DFT results

[r²SCAN+D4] orthorhombic B6NP5 [No. 25], -3% biaxial strain in the (001) plane: energy at which optical absorption first reaches 10 per micrometre = 3.726 eV, power reflection coefficient at 589 nm = 26.38 %, refractive index n (λ = 589 nm) = 3.112, optical constant k at λ = 589 nm = 0.016, refractive index n (λ = 193 nm) = 4.242, optical constant k at λ = 193 nm = 2.523
[TASK] AsF3 [Ama2]: energy at which optical absorption first reaches 10 per micrometre = 7.348 eV, power reflection coefficient at 589 nm = 3.257 %, refractive index n (λ = 589 nm) = 1.440, optical constant k at λ = 589 nm = 0.000, refractive index n (λ = 193 nm) = 1.677, optical constant k at λ = 193 nm = 0.000
[r2SCAN] tetragonal GaAl4N2P3 [No. 119]: energy at which optical absorption first reaches 10 per micrometre = 3.332 eV, power reflection coefficient at 589 nm = 24.46 %, refractive index n (λ = 589 nm) = 2.944, optical constant k at λ = 589 nm = 0.181, refractive index n (λ = 193 nm) = 2.245, optical constant k at λ = 193 nm = 2.426
[HSE06] monoclinic Li4CdN2 [No. 12], +2.4% biaxial strain in the (0001) plane: energy at which optical absorption first reaches 10 per micrometre = 2.878 eV, power reflection coefficient at 589 nm = 20.77 %, refractive index n (λ = 589 nm) = 2.674, refractive index n (λ = 193 nm) = 1.617, optical constant k at λ = 193 nm = 1.522
[r2SCAN] tetragonal TlAgS [No. 129]: energy at which optical absorption first reaches 10 per micrometre = 1.436 eV, power reflection coefficient at 589 nm = 34.65 %, refractive index n (λ = 589 nm) = 3.602, optical constant k at λ = 589 nm = 0.931, refractive index n (λ = 193 nm) = 1.705, optical constant k at λ = 193 nm = 2.106
[LDA] tetragonal KCuC2 [No. 131] (remark: doubtful: it relaxed to a cell whose proportions differ from the given one's by over 8%): energy at which optical absorption first reaches 10 per micrometre = 2.145 eV, power reflection coefficient at 589 nm = 25.42 %, refractive index n (λ = 589 nm) = 2.990, optical constant k at λ = 589 nm = 0.340, refractive index n (λ = 193 nm) = 1.595, optical constant k at λ = 193 nm = 0.565
[PBEsol] monoclinic ZnCu2SiTe3S [No. 7]: energy at which optical absorption first reaches 10 per micrometre = 1.914 eV, power reflection coefficient at 589 nm = 37.09 %, refractive index n (λ = 589 nm) = 3.971, optical constant k at λ = 589 nm = 0.733, refractive index n (λ = 193 nm) = 1.558, optical constant k at λ = 193 nm = 2.195
[r2SCAN] orthorhombic ZnAlNO [No. 29]: energy at which optical absorption first reaches 10 per micrometre = 4.269 eV, power reflection coefficient at 589 nm = 12.14 %, refractive index n (λ = 589 nm) = 2.070, optical constant k at λ = 589 nm = 0.000, refractive index n (λ = 193 nm) = 2.331, optical constant k at λ = 193 nm = 0.445
[r2SCAN] tetragonal SrAg2Se2 [No. 139]: energy at which optical absorption first reaches 10 per micrometre = 2.096 eV, power reflection coefficient at 589 nm = 31.44 %, refractive index n (λ = 589 nm) = 3.481, optical constant k at λ = 589 nm = 0.478, refractive index n (λ = 193 nm) = 2.178, optical constant k at λ = 193 nm = 1.971
[r2SCAN] monoclinic Ba2GeS3 [No. 15]: energy at which optical absorption first reaches 10 per micrometre = 3.044 eV, power reflection coefficient at 589 nm = 22.02 %, refractive index n (λ = 589 nm) = 2.768, optical constant k at λ = 589 nm = 0.000, optical constant k at λ = 193 nm = 1.248
[LAK] tetragonal KSrSb [No. 129]: energy at which optical absorption first reaches 10 per micrometre = 2.259 eV, power reflection coefficient at 589 nm = 27.34 %, refractive index n (λ = 589 nm) = 3.160, optical constant k at λ = 589 nm = 0.301, refractive index n (λ = 193 nm) = 0.861, optical constant k at λ = 193 nm = 0.836
[GAM] orthorhombic SeO2 (selenium dioxide) [No. 26], -2% biaxial strain in the (010) plane: energy at which optical absorption first reaches 10 per micrometre = 4.276 eV, power reflection coefficient at 589 nm = 13.69 %, refractive index n (λ = 589 nm) = 2.174, optical constant k at λ = 589 nm = 0.000, refractive index n (λ = 193 nm) = 2.004, optical constant k at λ = 193 nm = 1.466 [experimental value: unstrained SeO2 (P42/mbc): refractive index 1.76 (at 589 nm)]
[r2SCAN] rhombohedral LaSiO [No. 166]: energy at which optical absorption first reaches 10 per micrometre = 1.772 eV, power reflection coefficient at 589 nm = 35.05 %, refractive index n (λ = 589 nm) = 3.595, optical constant k at λ = 589 nm = 1.012, refractive index n (λ = 193 nm) = 1.827, optical constant k at λ = 193 nm = 1.696
[PBEsol] monoclinic ordered In0.6Al0.4P0.6As0.4 [No. 8]: energy at which optical absorption first reaches 10 per micrometre = 2.194 eV, power reflection coefficient at 589 nm = 37.15 %, refractive index n (λ = 589 nm) = 4.086, optical constant k at λ = 589 nm = 0.366, refractive index n (λ = 193 nm) = 1.103, optical constant k at λ = 193 nm = 2.500
[HSE06] orthorhombic Cd2SnO4 (cadmium stannate) [No. 70]: energy at which optical absorption first reaches 10 per micrometre = 3.074 eV, power reflection coefficient at 589 nm = 14.62 %, refractive index n (λ = 589 nm) = 2.238, optical constant k at λ = 589 nm = 0.016, refractive index n (λ = 193 nm) = 1.986, optical constant k at λ = 193 nm = 0.543
[HSE06] monoclinic AgGaOS [No. 14]: energy at which optical absorption first reaches 10 per micrometre = 3.731 eV, power reflection coefficient at 589 nm = 16.41 %, refractive index n (λ = 589 nm) = 2.356, optical constant k at λ = 589 nm = 0.105, refractive index n (λ = 193 nm) = 2.326, optical constant k at λ = 193 nm = 1.185
[B1WC] trigonal Mg5HgS4Se2 [No. 156], -4.5% biaxial strain in the (11-20) plane: energy at which optical absorption first reaches 10 per micrometre = 4.090 eV, power reflection coefficient at 589 nm = 15.92 %, refractive index n (λ = 589 nm) = 2.328, optical constant k at λ = 589 nm = 0.012, refractive index n (λ = 193 nm) = 2.889, optical constant k at λ = 193 nm = 0.817
[TASK] orthorhombic Mg2La3YO8 [No. 38]: energy at which optical absorption first reaches 10 per micrometre = 5.979 eV, power reflection coefficient at 589 nm = 10.91 %, refractive index n (λ = 589 nm) = 1.986, optical constant k at λ = 589 nm = 0.000, refractive index n (λ = 193 nm) = 2.712, optical constant k at λ = 193 nm = 0.553
[r2SCAN] orthorhombic IrAsTe [No. 29], -2.25% uniaxial strain along [010]: energy at which optical absorption first reaches 10 per micrometre = 1.959 eV, power reflection coefficient at 589 nm = 47.63 %, refractive index n (λ = 589 nm) = 5.342, optical constant k at λ = 589 nm = 0.763, refractive index n (λ = 193 nm) = 1.657, optical constant k at λ = 193 nm = 2.681
[rev-vdW-DF2] monoclinic NiN4H6O4 [No. 12], at 2 GPa: energy at which optical absorption first reaches 10 per micrometre = 2.346 eV, power reflection coefficient at 589 nm = 18.81 %, refractive index n (λ = 589 nm) = 2.514, optical constant k at λ = 589 nm = 0.192, refractive index n (λ = 193 nm) = 1.188, optical constant k at λ = 193 nm = 0.462
[HSE06+D3] rhombohedral SiCl3 [No. 148], at 1 GPa: energy at which optical absorption first reaches 10 per micrometre = 6.491 eV, power reflection coefficient at 589 nm = 6.872 %, refractive index n (λ = 589 nm) = 1.710, optical constant k at λ = 589 nm = 0.000, refractive index n (λ = 193 nm) = 2.292, optical constant k at λ = 193 nm = 0.058
[r²SCAN+rVV10] 2H-tungsten ditelluride [No. 194], at 3 GPa: energy at which optical absorption first reaches 10 per micrometre = 1.500 eV, power reflection coefficient at 589 nm = 43.21 %, refractive index n (λ = 589 nm) = 4.530, optical constant k at λ = 589 nm = 1.151, refractive index n (λ = 193 nm) = 1.475, optical constant k at λ = 193 nm = 2.372
[r²SCAN+D3(BJ)] rhombohedral PtN2O2 [No. 166], +2.4% uniaxial strain along [1-100]: energy at which optical absorption first reaches 10 per micrometre = 2.469 eV, power reflection coefficient at 589 nm = 21.66 %, refractive index n (λ = 589 nm) = 2.741, optical constant k at λ = 589 nm = 0.002, refractive index n (λ = 193 nm) = 1.551, optical constant k at λ = 193 nm = 1.129
[rev-vdW-DF2] monoclinic ordered Sr0.5Ca0.5Bi2O4 [No. 8]: energy at which optical absorption first reaches 10 per micrometre = 2.966 eV, power reflection coefficient at 589 nm = 19.89 %, refractive index n (λ = 589 nm) = 2.610, optical constant k at λ = 589 nm = 0.000, refractive index n (λ = 193 nm) = 2.118, optical constant k at λ = 193 nm = 1.421